First-principles data

When strontium nickel niobate (Sr₃NiNb₂O₉) [P3̄m1, trigonal] is calculated with r2SCAN+U shifted to the HSE06 gap, the refractive index at long wavelengths is 2.10, the electronic permittivity is 4.42, the refractive index at 589 nm is 2.16, the birefringence at long wavelengths is 0.019, the birefringence at 589 nm is 0.021 and the Abbe number is 28.

When strontium metasilicate (SrSiO₃) [P1̄, triclinic] is calculated with r2SCAN shifted to the HSE06 gap, the refractive index at long wavelengths is 1.64, the electronic permittivity is 2.68, the refractive index at 589 nm is 1.65, the birefringence at long wavelengths is 0.007, the birefringence at 589 nm is 0.007 and the Abbe number is 70. In experiments on SrSiO3 (monoclinic), the refractive index is 1.599 (at 589 nm, smaller of two listed indices).

We ran r2SCAN shifted to the HSE06 gap + SOC on LiAuF2 [R-3m] and found that its refractive index at long wavelengths is 2.33, its electronic permittivity is 5.41, its refractive index at 589 nm is 2.56, its birefringence at long wavelengths is 0.604, its birefringence at 589 nm is 0.870 and its onset of direct absorption at 1 per μm is 3.25 eV.

We ran r2SCAN shifted to the HSE06 gap on Rb₃GdF₆ [C2/m, monoclinic] and found that its refractive index at long wavelengths is 1.42, its electronic permittivity is 2.01, its refractive index at 589 nm is 1.42, its birefringence at long wavelengths is 0.003, its birefringence at 589 nm is 0.004 and its Abbe number is 98.

When C₁₃H₁₀ClI₂N [C2/c, monoclinic] is calculated with r2SCAN+rVV10 shifted to the HSE06 gap, the refractive index at long wavelengths is 2.19, the electronic permittivity is 4.82, the refractive index at 589 nm is 2.53, the birefringence at long wavelengths is 0.810, the birefringence at 589 nm is 1.289 and the onset of direct absorption at 1 per μm is 2.57 eV.

When W₃TeO₁₂ [P1, triclinic] is calculated with r2SCAN shifted to the HSE06 gap, the refractive index at long wavelengths is 2.25, the electronic permittivity is 5.08, the refractive index at 589 nm is 2.35, the birefringence at long wavelengths is 0.043, the birefringence at 589 nm is 0.046 and the Abbe number is 19.

We ran r2SCAN shifted to the HSE06 gap on Rb₄TlF₅ [I4, tetragonal] and found that its refractive index at long wavelengths is 1.56, its electronic permittivity is 2.44, its refractive index at 589 nm is 1.58, its birefringence at long wavelengths is 0.005, its birefringence at 589 nm is 0.006 and its Abbe number is 41.

We ran r2SCAN shifted to the HSE06 gap on LiCmO₂ [P2₁/c, monoclinic] and found that its refractive index at long wavelengths is 2.06, its electronic permittivity is 4.22, its refractive index at 589 nm is 2.10, its birefringence at long wavelengths is 0.019, its birefringence at 589 nm is 0.021 and its Abbe number is 36.

When BaLaAuTe3 [Cmcm] is calculated with r2SCAN+rVV10 shifted to the HSE06 gap, the refractive index at long wavelengths is 2.93, the electronic permittivity is 8.59, the refractive index at 589 nm is 3.52, the birefringence at long wavelengths is 0.049, the birefringence at 589 nm is 0.150 and the onset of direct absorption at 1 per μm is 1.96 eV.

When Fe₅O₄F₈ [Cmmm, orthorhombic] is calculated with r2SCAN+U shifted to the HSE06 gap, the refractive index at long wavelengths is 2.04, the electronic permittivity is 4.14, the refractive index at 589 nm is 2.28, the birefringence at long wavelengths is 0.494, the birefringence at 589 nm is 0.810 and the onset of direct absorption at 1 per μm is 2.57 eV.

We ran r2SCAN+rVV10 shifted to the HSE06 gap on C₁₃H₁₁CdNO₇ [P1̄, triclinic] and found that its refractive index at long wavelengths is 1.83, its electronic permittivity is 3.36, its refractive index at 589 nm is 1.90, its birefringence at long wavelengths is 0.408, its birefringence at 589 nm is 0.497 and its Abbe number is 16.

We ran r2SCAN shifted to the HSE06 gap on Li₈P₂Se [Immm, orthorhombic] and found that its refractive index at long wavelengths is 2.44, its electronic permittivity is 5.97, its refractive index at 589 nm is 2.62, its birefringence at long wavelengths is 0.068, its birefringence at 589 nm is 0.101 and its onset of direct absorption at 1 per μm is 2.94 eV.

When LuTa₃O₉ [P2₁/m, monoclinic] is calculated with r2SCAN shifted to the HSE06 gap, the refractive index at long wavelengths is 2.14, the electronic permittivity is 4.58, the refractive index at 589 nm is 2.19, the birefringence at long wavelengths is 0.066, the birefringence at 589 nm is 0.077 and the Abbe number is 31.

When Gd5V2O12 [C2] is calculated with r2SCAN+U shifted to the HSE06 gap, the refractive index at long wavelengths is 2.13, the electronic permittivity is 4.52, the refractive index at 589 nm is 2.20, the birefringence at long wavelengths is 0.144, the birefringence at 589 nm is 0.169 and the Abbe number is 18.

We ran r2SCAN shifted to the HSE06 gap on Na₂IrAgH₆ [P3̄m1, trigonal] and found that its refractive index at long wavelengths is 1.91, its electronic permittivity is 3.66, its refractive index at 589 nm is 1.97, its birefringence at long wavelengths is 0.213, its birefringence at 589 nm is 0.248 and its Abbe number is 22.

We ran r2SCAN+rVV10 shifted to the HSE06 gap on C21H34O4SSi [P1] and found that its refractive index at long wavelengths is 1.65, its electronic permittivity is 2.72, its refractive index at 589 nm is 1.67, its birefringence at long wavelengths is 0.111, its birefringence at 589 nm is 0.127 and its Abbe number is 40.

When TaMnCoAl [F4̄3m, cubic] is calculated with r2SCAN shifted to the HSE06 gap, the refractive index at long wavelengths is 4.68, the electronic permittivity is 21.9, the refractive index at 589 nm is 6.33, the onset of direct absorption at 1 per μm is 1.58 eV, the theoretical onset above band gap is 0.08 eV and the onset of direct absorption at 10 per μm is 1.79 eV.

When BaPtPuS3 [Cmcm] is calculated with r2SCAN shifted to the HSE06 gap, the refractive index at long wavelengths is 3.39, the electronic permittivity is 11.5, the refractive index at 589 nm is 3.02, the birefringence at long wavelengths is 0.643, the birefringence at 589 nm is 0.508 and the onset of direct absorption at 1 per μm is 0.73 eV.

We ran r2SCAN+rVV10 shifted to the HSE06 gap on RbKTe [F4̄3m, cubic] and found that its refractive index at long wavelengths is 1.87, its electronic permittivity is 3.50, its refractive index at 589 nm is 1.99, its Abbe number is 8.7, its onset of direct absorption at 1 per μm is 2.98 eV and its theoretical onset above band gap is 0.14 eV.

When Rb₂B₁₀O₁₄(OH)₄·H₂O [P1̄, triclinic] is calculated with r2SCAN shifted to the HSE06 gap, the refractive index at long wavelengths is 1.52, the electronic permittivity is 2.31, the refractive index at 589 nm is 1.53, the birefringence at long wavelengths is 0.063, the birefringence at 589 nm is 0.065 and the Abbe number is 85.

We ran r2SCAN shifted to the HSE06 gap on CsTbP₄O₁₂ [P2₁, monoclinic] and found that its refractive index at long wavelengths is 1.58, its electronic permittivity is 2.48, its refractive index at 589 nm is 1.59, its birefringence at long wavelengths is 0.007, its birefringence at 589 nm is 0.007 and its Abbe number is 77.

When Mg₂CdO₂(SO₄) [P1̄, triclinic] is calculated with r2SCAN shifted to the HSE06 gap, the refractive index at long wavelengths is 1.70, the electronic permittivity is 2.89, the refractive index at 589 nm is 1.72, the birefringence at long wavelengths is 0.058, the birefringence at 589 nm is 0.065 and the Abbe number is 50.

When SnH3SBr3 [Pmc21] is calculated with r2SCAN+rVV10 shifted to the HSE06 gap, the refractive index at long wavelengths is 2.32, the electronic permittivity is 5.40, the refractive index at 589 nm is 2.62, the birefringence at long wavelengths is 0.248, the birefringence at 589 nm is 0.290 and the onset of direct absorption at 1 per μm is 1.45 eV.

When Cu₂ZnSnSeS₃ [P1, triclinic] is calculated with r2SCAN shifted to the HSE06 gap, the refractive index at long wavelengths is 2.88, the electronic permittivity is 8.32, the refractive index at 589 nm is 3.32, the birefringence at long wavelengths is 0.044, the birefringence at 589 nm is 0.130 and the onset of direct absorption at 1 per μm is 1.21 eV.

When C₄H₇LiO₂ [P2₁/c, monoclinic] is calculated with r2SCAN+rVV10 shifted to the HSE06 gap, the refractive index at long wavelengths is 1.53, the electronic permittivity is 2.33, the refractive index at 589 nm is 1.54, the birefringence at long wavelengths is 0.078, the birefringence at 589 nm is 0.083 and the Abbe number is 67.

When AcFePuO₆ [P312, trigonal] is calculated with r2SCAN+U shifted to the HSE06 gap, the refractive index at long wavelengths is 2.13, the electronic permittivity is 4.54, the refractive index at 589 nm is 2.23, the birefringence at long wavelengths is 0.175, the birefringence at 589 nm is 0.240 and the onset of direct absorption at 1 per μm is 2.61 eV.

When HgInAlTe₄ [I4̄, tetragonal] is calculated with r2SCAN shifted to the HSE06 gap + SOC, the refractive index at long wavelengths is 2.99, the electronic permittivity is 8.93, the refractive index at 589 nm is 3.65, the birefringence at long wavelengths is 0.094, the birefringence at 589 nm is 0.161 and the onset of direct absorption at 1 per μm is 1.63 eV.

We ran r2SCAN shifted to the HSE06 gap on Bi₂CmO₄Cl [P4/mmm, tetragonal] and found that its refractive index at long wavelengths is 2.22, its electronic permittivity is 4.92, its refractive index at 589 nm is 2.30, its birefringence at long wavelengths is 0.084, its birefringence at 589 nm is 0.076 and its onset of direct absorption at 1 per μm is 2.98 eV.

We ran r2SCAN shifted to the HSE06 gap on NdC₆N₉ [Cmcm, orthorhombic] and found that its refractive index at long wavelengths is 1.80, its electronic permittivity is 3.23, its refractive index at 589 nm is 1.83, its birefringence at long wavelengths is 0.583, its birefringence at 589 nm is 0.632 and its Abbe number is 30.

When silica (SiO₂) [Cmc2₁, orthorhombic] is calculated with r2SCAN shifted to the HSE06 gap, the refractive index at long wavelengths is 1.40, the electronic permittivity is 1.97, the refractive index at 589 nm is 1.41, the birefringence at long wavelengths is 0.002, the birefringence at 589 nm is 0.002 and the Abbe number is 88. Measurements on SiO2 (amorphous) find an electronic permittivity of 2.15 (high-frequency dielectric constant). Measurements on SiO2 (amorphous, fused quartz) find a refractive index of 1.46 (visible). Measurements on SiO2 (quartz, P3121) find a size of the birefringence of 0.009 (approximate value).

When K2NiF4-type Ca2SiO4 [I4/mmm] is calculated with r2SCAN shifted to the HSE06 gap, the refractive index at long wavelengths is 1.81, the electronic permittivity is 3.29, the refractive index at 589 nm is 1.83, the birefringence at long wavelengths is 0.012, the birefringence at 589 nm is 0.013 and the Abbe number is 62. In the lab, Ca2SiO4 (larnite) shows a refractive index of 1.715 (at 589 nm, single tabulated value). In the lab, Ca2SiO4 (larnite, P21/c) shows a size of the birefringence of 0.023 (at 589 nm).

We ran r2SCAN+rVV10 shifted to the HSE06 gap on C7H6N4O4 [P-1] and found that its refractive index at long wavelengths is 2.19, its electronic permittivity is 4.79, its refractive index at 589 nm is 3.26, its birefringence at long wavelengths is 1.240, its birefringence at 589 nm is 3.170 and its onset of direct absorption at 1 per μm is 2.10 eV.